Simulation summary

WSiC2 [P3m1] was studied in DFT (r2SCAN), where its unit cell volume (Z = 2) equals 92.47 Å³ and its volume per atom equals 11.56 Å³. Sb2S3 [P-1] was studied in r²SCAN+rVV10, where its unit cell volume (20 atoms) equals 559.8 Å³ and its volume per atom equals 27.99 Å³.